First-principles data

La3Pt8Sb (R3m) by r2SCAN → bare conduction-electron plasma energy Ep 2.43 eV, minimum unscreened plasma energy over polarizations 2.21 eV, lowest volume plasmon energy Ep 12.55 eV, percentage of solar radiation absorbed by an opaque slab 45 %, visible transmittance T_vis at a film thickness of 10 nm 20 %, hyperbolic spectral bandwidth Δ(ħω) 0.00 eV